DFT results

Within r2SCAN, Al$_{6}$LaCa$_{2}$ in No. 191 is found to have a ħω_p (intraband, unscreened) of 4.22 eV, a smallest principal value of unscreened ħω_p of 3.43 eV, a ħω of the lowest plasmon of 13.20 eV, a negative of the ratio of the real to the imaginary part of the permittivity at 633 nm of 0.07, a solar absorptance α$_{s}$ (opaque) of 41 % and a visible light transmittance of a 10 nm film of 23 %. HfZrSi in Ima2 was studied in r2SCAN, where its ħω_p (intraband, unscreened) equals 3.53 eV, its smallest principal value of unscreened ħω_p equals 2.74 eV, its ħω of the lowest plasmon equals 18.12 eV, its solar absorptance α$_{s}$ (opaque) equals 46 %, its visible light transmittance of a 10 nm film equals 25 % and its hyperbolic window width equals 0.00 eV. GaPdSr in No. 194 was studied in r2SCAN, where its ħω_p (intraband, unscreened) equals 5.50 eV, its smallest principal value of unscreened ħω_p equals 4.12 eV, its ħω of the lowest plasmon equals 6.43 eV, its negative of the ratio of the real to the imaginary part of the permittivity at 633 nm equals 1.8 and its solar absorptance α$_{s}$ (opaque) equals 32 %. TiNbNi6 in P-6m2 was studied in r2SCAN, where its ħω_p (intraband, unscreened) equals 2.90 eV, its smallest principal value of unscreened ħω_p equals 2.50 eV, its ħω of the lowest plasmon equals 11.69 eV, its solar absorptance α$_{s}$ (opaque) equals 38 %, its visible light transmittance of a 10 nm film equals 8 % and its hyperbolic window width equals 0.06 eV. Al$_{4}$NbZr in No. 216 was studied in r2SCAN, where its ħω_p (intraband, unscreened) equals 3.96 eV, its ħω of the lowest plasmon equals 17.10 eV, its solar absorptance α$_{s}$ (opaque) equals 45 %, its visible light transmittance of a 10 nm film equals 20 % and its absorptive part ε$_{2}$ of the interband dielectric function averaged from 800 to 2500 nm equals 34.